DFT results

FeAsO4 (P3121) | HSE06 hybrid DFT | calculated least direct gap 4.45 eV